Calculated properties

Rb2SnAs2 (Ibam) by HSE06 => net magnetic moment 0.00 μB per formula unit